Simulation summary

VW4Ge3 (vanadium tungsten germanide) (I4/mcm) ((001) biaxial strain, ε_∥ = +1.5%, ε_⊥ = 0) was studied in PBEsol, where its energy relative to the unstrained structure equals 11.65 meV per atom and its average of the two in-plane principal stresses (tension taken as positive) equals 8.333 GPa.
Within HSE06, PaMoO5 (protactinium molybdenum oxide) (C2/c) is found to have a theoretical energy gap of 1.32 eV.
Within HSE06, Co4NiVS8 (cobalt nickel vanadium sulfide) (R3m) (+3% isotropic strain within the (0001) plane) (remark: doubtful) is found to have a magnetic moment per atom of 0.21 μ_B/atom.
EuHfS3 (europium hafnium sulfide) (Pnma) (temp. 300 K) was studied in r2SCAN, where its frequency at which the normalised accumulated lattice thermal conductivity for 100 nm crystallites reaches 50% equals 58 cm⁻¹ and its frequency at which the normalised accumulated lattice thermal conductivity for 100 nm crystallites reaches 90% equals 134 cm⁻¹.
Within r2SCAN, B2AsSb (P-4m2) (shear strain of +1.5% between the [100] and [001] directions) is found to have a lowest zone-center optical phonon frequency (negative if imaginary) of 161.2 cm⁻¹, an average lattice thermal conductivity at 300 K of 288.6 W/mK, a lattice contribution to the thermal conductivity normal to the c axis at 300 K of 329.9 W/mK, a κ_L along the c axis at 300 K of 206.0 W/mK and a κ_l,avg (300 K, no isotope scattering) of 389.7 W/mK.
Within HSE06+D3, monoclinic benzene (C6H6) (under an applied pressure of 4 GPa) is found to have an electron effective mass m* of 1.00 m_e.
The point defect O_{i} in spinel zinc gallate (Fd-3m) was studied in r²SCAN with HSE06 band edges, where its luminescence band width at 300 K for capture of an electron by the defect with charge +1 equals 0.77 eV.
Within r2SCAN, Hf4BN2 (Cmcm) is found to have a N quadrupolar coupling magnitude of 0.499 MHz and a position of the highest-frequency peak in the nitrogen NQR spectrum of 0.419 MHz.